First-principles data

LDA run on MgLa2YO (P4/mmm), V_Mg^{0} defect, calculated in a cell of 40 atoms finished: density of states N(E) averaged over approximately EF ± 0.4 eV = 0.839 states/eV per atom